Compound  Space group  Functional  Remark  Result
Ga3SbN4  Amm2  GFN1-xTB (tight binding)  doubtful: it relaxed to a cell whose proportions differ from the given one's by over 8%  unit cell volume (Z = 2) 212.1 Å³
rhombohedral intermetallic LaHfPd₂  R-3m  r2SCAN meta-GGA  -  unit cell volume (hexagonal axes, Z = 3) 275.6 Å³
NaCdSb  Pnma  DFT (PBE)  -  unit cell volume (12 atoms) 333.0 Å³
TiSe2S  P21/m  r2SCAN meta-GGA  -  unit cell volume (Z = 2) 181.6 Å³; volume per atom 22.70 Å³
IrPt3  Cmmm  r2SCAN meta-GGA  -  unit cell volume 120.1 Å³; number of atoms in the cell 8
tetragonal intermetallic BaSrZn  P4/nmm  r2SCAN+rVV10  -  unit cell volume (Z = 2) 236.1 Å³
Ra2LaHg2Zn  P4/mmm  r2SCAN meta-GGA  -  unit cell volume (Z = 1) 208.7 Å³
rhombohedral CdScAsS  R3m  AM05  -  unit cell volume (hexagonal axes, 12 atoms) 318.0 Å³
hexagonal strontium indium arsenide SrIn₂As₂  P6₃/mmc  HSE06+D3  -  unit cell volume 270.4 Å³; number of formula units Z 2
tetragonal titanium vanadium oxide TiVO₄  I4₁md  r2SCAN+U  -  unit cell volume 243.1 Å³; number of formula units Z 4
monoclinic CdZn₂SeTe₂  P2  DFT (PBEsol)  -  unit cell volume 150.1 Å³; number of formula units Z 1
trigonal nickel perrhenate  P-3m1  LDA+U  -  unit cell volume 161.2 Å³; number of formula units Z 1
Li2MgSnSe4  I-4  r2SCAN meta-GGA  -  unit cell volume 413.4 Å³; number of atoms in the cell 16; volume per atom 25.83 Å³
orthorhombic lithium chromium titanium oxide Li₂CrTiO₄  Imma  r2SCAN+U  -  unit cell volume (Z = 4) 290.9 Å³
monoclinic calcium chloride iodide  C2/m  r2SCAN+D3(BJ)  -  unit cell volume (Z = 8) 823.2 Å³; volume per atom 34.30 Å³
rhombohedral intermetallic ZrNb₂Fe₉  R-3m  r2SCAN meta-GGA  -  unit cell volume (hexagonal axes) 490.7 Å³; number of formula units Z 3
orthorhombic potassium gold selenide KAuSe  Cmcm  r2SCAN+rVV10  -  unit cell volume 342.4 Å³; number of formula units Z 4
orthorhombic strontium copper oxide Sr₂Cu₂O₅  Pmmm  r2SCAN meta-GGA  -  unit cell volume (Z = 1) 111.2 Å³
rhombohedral yttrium tin iodide Y₂SnI₂  R-3m  r2SCAN+rVV10  -  unit cell volume (hexagonal axes) 525.1 Å³; number of formula units Z 3
tetragonal Cu₂ZnAl₃PS₅  P-4  HSEsol  -  unit cell volume 897.1 Å³; number of atoms in the cell 48
rhombohedral intermetallic ScPt₂Zn₂Ga₂  R-3m  DFT (PBEsol)  -  unit cell volume (hexagonal axes, Z = 3) 335.1 Å³
monoclinic intermetallic Mg₂Rh  C2/c  PET-OMAD-S (machine-learned potential)  -  unit cell volume (Z = 4) 194.7 Å³
monoclinic barium yttrium copper sulfide Ba₂YCu₅S₆  C2/m  r2SCAN meta-GGA  -  unit cell volume (Z = 2) 564.5 Å³; volume per atom 20.16 Å³
MgZn3N2I2  Pbca  r2SCAN+rVV10  -  unit cell volume (64 atoms) 1299 Å³
orthorhombic intermetallic WRuCu₂  Amm2  PET-OMat-S (machine-learned potential)  -  unit cell volume 215.4 Å³; number of formula units Z 4
tetragonal potassium zinc tin selenide K₂ZnSn₂Se₆  P4/ncc  revPBE  it relaxed far from the starting structure  unit cell volume 1563 Å³; number of formula units Z 4
rhombohedral CdGa₄P₄S  R3m  DFT (PBEsol)  -  unit cell volume (hexagonal axes, Z = 3) 626.7 Å³
rhombohedral intermetallic Co₄Cu₃  R-3m  r2SCAN meta-GGA  -  unit cell volume (hexagonal axes, 21 atoms) 231.7 Å³; volume per atom 11.03 Å³
tetragonal niobium tungsten oxide Nb₂WO₆  P4₂/mnm  DFT (PBEsol)  -  unit cell volume 205.6 Å³; number of formula units Z 2; volume per atom 11.42 Å³
hexagonal intermetallic RhSn  P6₃/mmc  r2SCAN meta-GGA  -  unit cell volume 76.16 Å³; number of atoms in the cell 4
CrAu3  I4/mmm  r2SCAN meta-GGA  -  unit cell volume 135.5 Å³; number of formula units Z 2; volume per atom 16.94 Å³
monoclinic Sn₂GeSe₆  C2/m  rev-vdW-DF2  -  unit cell volume (Z = 2) 454.1 Å³